Task: estimate the r2SCAN meta-GGA result for Na₃SbSeS₃ (R3m, rhombohedral).
Answer: cell volume (hexagonal axes, Z = 3) 577.0 Å³ and volume per atom 24.04 Å³

Q: What does PBEsol+D3 give for Na2Te (Fm-3m)?
A: The unit cell volume (Z = 4) is 368.5 Å³ and the volume per atom is 30.71 Å³.

Task: estimate the r2SCAN meta-GGA result for scheelite-type zirconium(IV) silicate.
Answer: unit cell volume 236.6 Å³, number of atoms in the cell 24 and volume per atom 9.860 Å³

Q: What does r2SCAN meta-GGA give for EuHfP₂ (R-3m, rhombohedral)?
A: The volume of the unit cell (hexagonal axes, 12 atoms) is 256.2 Å³.

Task: estimate the rMS-RPBEl result for BaAg₂PtAu (I4mm, tetragonal).
Answer: conventional cell volume (Z = 2) 232.5 Å³

Task: estimate the r2SCAN+rVV10 result for Ca₂MnI₆ (P-31m, trigonal).
Answer: cell volume 342.9 Å³ and number of atoms in the cell 9

Task: estimate the r2SCAN meta-GGA result for beryllium telluride (F-43m, cubic).
Answer: cell volume (Z = 4) 181.6 Å³ and volume per atom 22.70 Å³

Task: estimate the r2SCAN+U result for sodium nickel dioxide (Cmcm, orthorhombic).
Answer: volume of the conventional unit cell (16 atoms) 158.2 Å³

Task: estimate the MS2 result for CaIn2S4 (I422).
Answer: cell volume 341.0 Å³, number of atoms in the cell 14 and volume per atom 24.35 Å³

Q: What does DFT-LDA give for Cd₃S₂Se (P-3m1, trigonal)?
A: The cell volume (Z = 1) is 118.8 Å³ and the volume per atom is 19.80 Å³.

Task: estimate the WC result for Cs₂CaH₄ (I4/mmm, tetragonal).
Answer: unit-cell volume (Z = 2) 312.0 Å³

Task: estimate the DFT (PBEsol) result for Ca₃HfCAs₂ (P-6m2, hexagonal).
Answer: conventional cell volume (Z = 1) 164.5 Å³

Q: What does r2SCAN+rVV10 give for Gd₂SiI₂ (P-3m1, trigonal)?
A: The cell volume is 165.9 Å³ and the number of atoms in the cell is 5.

Q: What does DFT-LDA give for PbRu2SnO6 (P4/mmm) (remark: doubtful)?
A: The conventional cell volume is 116.7 Å³, the number of atoms in the cell is 10 and the volume per atom is 11.67 Å³.

Task: estimate the MACE-MPA-0 (machine-learned potential) result for ScTaGaAl (Pmm2, orthorhombic).
Answer: cell volume (Z = 1) 69.11 Å³

Task: estimate the DFT (PBEsol) result for BaCaHf₂O₆ (P4/mmm, tetragonal).
Answer: volume of the unit cell 139.4 Å³ and number of formula units Z 1

Task: estimate the DFT-LDA result for Mn₄CoPtNi₄ (P4/m, tetragonal) (remark: not the ground state; doubtful).
Answer: conventional cell volume 107.6 Å³ and number of atoms in the cell 10

Q: What does MACE-MPA-0 (machine-learned potential) give for Ba₃HfTi₂O₉ (Cmm2, orthorhombic)?
A: The cell volume V is 418.0 Å³ and the number of formula units Z is 2.

Q: What does r2SCAN+rVV10 give for radium carbonate (Pnma, orthorhombic)?
A: The cell volume V is 324.6 Å³, the number of formula units Z is 4 and the volume per atom is 16.23 Å³.

Q: What does SCAN give for PbSi₃CGe₃ (Pmm2, orthorhombic)?
A: The volume of the conventional unit cell (8 atoms) is 162.8 Å³.

Q: What does DFT (PBEsol) give for HfCo2Ni2Ga3 (P-4m2)?
A: The volume of the unit cell (8 atoms) is 100.2 Å³.

Task: estimate the r2SCAN meta-GGA result for Nb₂MoO₆ (P4₂/n, tetragonal).
Answer: volume of the conventional unit cell (Z = 8) 841.7 Å³

Q: What does optB88-vdW give for TiNbN₂ (P-6m2, hexagonal)?
A: The unit-cell volume is 42.08 Å³, the number of formula units Z is 1 and the volume per atom is 10.52 Å³.

Q: What does DFT (PBEsol) give for V2ZrCrN4 (Pmmm) (remark: doubtful)?
A: The unit cell volume (Z = 1) is 75.20 Å³ and the volume per atom is 9.400 Å³.